Simulation summary

- In3AlPAs3 (Pmm2): DFT-HSE06 conventional cell volume 209.9 Å³, number of atoms in the cell 8
- Sr2CaAsN (Imma): r²SCAN+rVV10 conventional cell volume (20 atoms) 486.0 Å³, volume per atom 24.30 Å³
- Cs2Te5 (C2/m): PET-OMAD-S (machine-learned potential) conventional cell volume (Z = 2) 555.9 Å³
- CsTlO2 (I4/mcm): DFT-r2SCAN conventional cell volume (Z = 4) 374.9 Å³
- SrNiSn3 (I4mm): DFT-r2SCAN conventional cell volume (10 atoms) 245.4 Å³
- W4S6TeSe (Cm): optPBE-vdW conventional cell volume 490.9 Å³, number of atoms in the cell 24
- Co3Pd (P-6m2): WC conventional cell volume 47.05 Å³, number of atoms in the cell 4
- NaCaClBr2 (Cmcm): DFT-r2SCAN conventional cell volume 556.9 Å³, number of atoms in the cell 20, volume per atom 27.84 Å³
- SrMnO2(SO4) (P-1): r²SCAN+U conventional cell volume 832.3 Å³, number of atoms in the cell 72, volume per atom 11.56 Å³
- CrNbO4 (Cmmm): DFT-PBE conventional cell volume 132.0 Å³, number of formula units Z 2
- CdLaSn (P63/mmc): OFR2 conventional cell volume (Z = 2) 162.4 Å³, volume per atom 27.06 Å³
- Ag2TiF6 (P42/mnm): DFT-r2SCAN conventional cell volume (Z = 2) 277.7 Å³, volume per atom 15.43 Å³
- BiPtTeO6 (P-31c): DFT-r2SCAN conventional cell volume (18 atoms) 247.9 Å³
- cubic V3Si: DFT-r2SCAN conventional cell volume 102.7 Å³, number of atoms in the cell 8
- ScTi2Ga4 (I4/mmm): DFT-PBE conventional cell volume (14 atoms) 239.4 Å³, volume per atom 17.10 Å³
- Ti2CrZn (P4/mmm): DFT-PBEsol conventional cell volume 56.97 Å³, number of formula units Z 1